* ordered GaSb₀.₅P₀.₅ (space group I-42d), (101) face, terminated by Sb over Ga, from the bulk band edges: DFT-r2SCAN CBM depth below vacuum 3.4 eV
* MgMn₃TiO₈ (space group P1): r²SCAN+U magnetization M 0.0 μB per atom